{"formula": "H₂Mg₂O₃", "sg": "P3̄m1, no. 164", "case": "-1% uniaxial strain parallel to [112̄0]", "xc": "r2SCAN+D3(BJ)", "E_strained − E_unstrained [meV/atom]": 0.541, "σ (uniaxial, tension positive) [GPa]": -2.103}
{"formula": "IrO₆RbSb", "sg": "P312, no. 149", "case": "+1.8% [112̄0]/[0001] shear strain", "xc": "SevenNet-0 (machine-learned potential)", "E_strained − E_unstrained [meV/atom]": 0.228, "shearing stress [GPa]": 0.231}
{"formula": "chalcopyrite BeN₂Si", "sg": "I4̄2d, no. 122", "case": "+0.75% equibiaxial strain in (100)", "xc": "DFT (PBEsol)", "E_strained − E_unstrained [meV/atom]": 1.092, "average in-plane stress (σxx + σyy)/2 (tensile > 0) [GPa]": 3.019}
{"formula": "Al₂MgO₄", "sg": "Cmcm, no. 63", "case": "+2.25% uniaxial strain parallel to [100]", "xc": "OFR2", "E_strained − E_unstrained [meV/atom]": 5.815, "σ (uniaxial, tension positive) [GPa]": 9.885}